Computed values

At the r²SCAN level, Sr2Pd4GeSi3 in P-4m2 shows an average partial charge on strontium by Bader partitioning of 1.40 e, an average partial charge on palladium by Bader partitioning of -0.86 e, an average partial charge on germanium by Bader partitioning of 0.04 e and an average partial charge on silicon by Bader partitioning of 0.21 e.

According to r²SCAN, Sc3RhO6 in R-3 has an average partial charge on scandium by Bader partitioning of 2.10 e, an average partial charge on rhodium by Bader partitioning of 1.34 e and an average partial charge on oxygen by Bader partitioning of -1.27 e.

At the r²SCAN level, Au4Ga3Sn in Pmm2 shows an average partial charge on gold by Bader partitioning of -0.69 e, an average partial charge on gallium by Bader partitioning of 0.65 e and an average partial charge on tin by Bader partitioning of 0.82 e.

According to r²SCAN, Sc2RuSi2 in C2/m has an average partial charge on scandium by Bader partitioning of 1.56 e, an average partial charge on ruthenium by Bader partitioning of -1.50 e and an average partial charge on silicon by Bader partitioning of -0.80 e.

At the r²SCAN level, Ag2CuInSe4 in I-42m shows an average partial charge on silver by Bader partitioning of 0.38 e, an average partial charge on copper by Bader partitioning of 0.49 e, an average partial charge on indium by Bader partitioning of 1.14 e and an average partial charge on selenium by Bader partitioning of -0.60 e.

According to r²SCAN, BaMg2PtZn in I4mm has an average partial charge on barium by Bader partitioning of 1.20 e, an average partial charge on magnesium by Bader partitioning of 1.33 e, an average partial charge on platinum by Bader partitioning of -2.53 e and an average partial charge on zinc by Bader partitioning of -1.34 e.

At the r²SCAN+U level, Cs4LaNp3O12 in I4/mmm shows an average partial charge on cesium by Bader partitioning of 0.83 e, an average partial charge on lanthanum by Bader partitioning of 2.20 e, an average partial charge on neptunium by Bader partitioning of 2.77 e and an average partial charge on oxygen by Bader partitioning of -1.15 e.

At the r²SCAN level, YAg2Sn in Pmmn shows an average partial charge on yttrium by Bader partitioning of 1.67 e, an average partial charge on silver by Bader partitioning of -0.53 e and an average partial charge on tin by Bader partitioning of -0.62 e.

At the r²SCAN level, Nb3V8Sn in P3m1 shows an average partial charge on niobium by Bader partitioning of 0.40 e, an average partial charge on vanadium by Bader partitioning of -0.06 e and an average partial charge on tin by Bader partitioning of -0.70 e.

At the r²SCAN level, Ni2Pt7 in P-31m shows an average partial charge on nickel by Bader partitioning of 0.58 e and an average partial charge on platinum by Bader partitioning of -0.17 e.

At the r²SCAN+rVV10 level, YBiS3 in P2_1/m shows an average partial charge on yttrium by Bader partitioning of 2.03 e, an average partial charge on bismuth by Bader partitioning of 1.33 e and an average partial charge on sulfur by Bader partitioning of -1.12 e.

According to r²SCAN+U, CoAlO3 in R-3 has an average partial charge on cobalt by Bader partitioning of 1.53 e, an average partial charge on aluminum by Bader partitioning of 2.58 e and an average partial charge on oxygen by Bader partitioning of -1.37 e.

According to r²SCAN+rVV10, Ca2PtSb in P21/m has an average partial charge on calcium by Bader partitioning of 1.38 e, an average partial charge on platinum by Bader partitioning of -1.71 e and an average partial charge on antimony by Bader partitioning of -1.06 e.

According to r²SCAN, Pt15AgZn4 in P4/mmm has an average partial charge on platinum by Bader partitioning of -0.24 e, an average partial charge on silver by Bader partitioning of 0.35 e and an average partial charge on zinc by Bader partitioning of 0.82 e.

At the r²SCAN level, Eu5SiO4Cl6 in C2/c shows an average partial charge on europium by Bader partitioning of 1.60 e, an average partial charge on silicon by Bader partitioning of 3.29 e, an average partial charge on oxygen by Bader partitioning of -1.60 e and an average partial charge on chlorine by Bader partitioning of -0.82 e.

At the r²SCAN+rVV10 level, Ca3AlP3 in P-1 shows an average partial charge on calcium by Bader partitioning of 1.44 e, an average partial charge on aluminum by Bader partitioning of 2.14 e and an average partial charge on phosphorus by Bader partitioning of -2.15 e.

At the r²SCAN level, NaNdGa4S8 in Fddd shows an average partial charge on sodium by Bader partitioning of 0.89 e, an average partial charge on neodymium by Bader partitioning of 2.03 e, an average partial charge on gallium by Bader partitioning of 1.32 e and an average partial charge on sulfur by Bader partitioning of -1.03 e.

According to r²SCAN, Y2PtSi2 in C2/m has an average partial charge on yttrium by Bader partitioning of 1.64 e, an average partial charge on platinum by Bader partitioning of -1.80 e and an average partial charge on silicon by Bader partitioning of -0.74 e.

At the r²SCAN level, MgCr4S8 in R3m shows an average partial charge on magnesium by Bader partitioning of 1.71 e, an average partial charge on chromium by Bader partitioning of 1.41 e and an average partial charge on sulfur by Bader partitioning of -0.92 e.

According to r²SCAN+rVV10, C18H6F18N2 in P-1 has an average partial charge on carbon by Bader partitioning of 0.77 e, an average partial charge on hydrogen by Bader partitioning of 0.11 e, an average partial charge on nitrogen by Bader partitioning of -1.28 e and an average partial charge on fluorine by Bader partitioning of -0.66 e.

At the r²SCAN level, Ba3(SeO3)2Br2 in C2/c shows an average partial charge on barium by Bader partitioning of 1.64 e, an average partial charge on selenium by Bader partitioning of 2.01 e, an average partial charge on bromine by Bader partitioning of -0.79 e and an average partial charge on oxygen by Bader partitioning of -1.23 e.

According to r²SCAN+rVV10, TiV2Se4S2 in P3m1 has an average partial charge on titanium by Bader partitioning of 1.78 e, an average partial charge on vanadium by Bader partitioning of 1.36 e, an average partial charge on selenium by Bader partitioning of -0.67 e and an average partial charge on sulfur by Bader partitioning of -0.91 e.

According to r²SCAN+rVV10, KNaGa2Cl8 in R-3 has an average partial charge on potassium by Bader partitioning of 0.90 e, an average partial charge on sodium by Bader partitioning of 0.89 e, an average partial charge on gallium by Bader partitioning of 1.65 e and an average partial charge on chlorine by Bader partitioning of -0.64 e.

At the r²SCAN level, La2MgNi3As4 in P-4m2 shows an average partial charge on lanthanum by Bader partitioning of 1.56 e, an average partial charge on magnesium by Bader partitioning of 1.60 e, an average partial charge on nickel by Bader partitioning of -0.20 e and an average partial charge on arsenic by Bader partitioning of -1.03 e.

According to r²SCAN+rVV10, MnCl6F2 in C2/m has an average partial charge on manganese by Bader partitioning of 1.86 e, an average partial charge on chlorine by Bader partitioning of -0.08 e and an average partial charge on fluorine by Bader partitioning of -0.69 e.

According to r²SCAN, YPdAs in P63mc has an average partial charge on yttrium by Bader partitioning of 1.80 e, an average partial charge on palladium by Bader partitioning of -0.79 e and an average partial charge on arsenic by Bader partitioning of -1.01 e.

According to r²SCAN, Ag2AlGeS4 in I-4 has an average partial charge on silver by Bader partitioning of 0.44 e, an average partial charge on aluminum by Bader partitioning of 2.33 e, an average partial charge on germanium by Bader partitioning of 1.08 e and an average partial charge on sulfur by Bader partitioning of -1.07 e.

According to r²SCAN, Sc2MgHfN in P4/mmm has an average partial charge on scandium by Bader partitioning of 1.17 e, an average partial charge on magnesium by Bader partitioning of 0.96 e, an average partial charge on hafnium by Bader partitioning of -1.16 e and an average partial charge on nitrogen by Bader partitioning of -2.14 e.

At the r²SCAN+rVV10 level, C5H9Br4FeN2 in P2_1 shows an average partial charge on nitrogen by Bader partitioning of -1.34 e, an average partial charge on hydrogen by Bader partitioning of 0.11 e, an average partial charge on iron by Bader partitioning of 1.34 e, an average partial charge on carbon by Bader partitioning of 0.51 e and an average partial charge on bromine by Bader partitioning of -0.54 e.

According to r²SCAN+U, Mn2CrF6 in P4_2/mnm has an average partial charge on manganese by Bader partitioning of 1.66 e, an average partial charge on chromium by Bader partitioning of 1.63 e and an average partial charge on fluorine by Bader partitioning of -0.82 e.

According to r²SCAN, Ba3Cu2Si4 in C2/m has an average partial charge on barium by Bader partitioning of 1.23 e, an average partial charge on copper by Bader partitioning of -0.44 e and an average partial charge on silicon by Bader partitioning of -0.70 e.

At the r²SCAN level, Sr2Eu(AsO4)2 in R-3m shows an average partial charge on strontium by Bader partitioning of 1.67 e, an average partial charge on europium by Bader partitioning of 1.66 e, an average partial charge on arsenic by Bader partitioning of 2.80 e and an average partial charge on oxygen by Bader partitioning of -1.32 e.